Q: What does hybrid DFT (HSE06) give for Sr2ZnSnO5 (Cmc21)?
A: The computed smallest valence-to-conduction band separation at the same k-point is 3.46 eV, the computed E_gap with SO coupling is 3.46 eV and the computed direct gap Eg,dir with spin-orbit coupling included is 3.46 eV.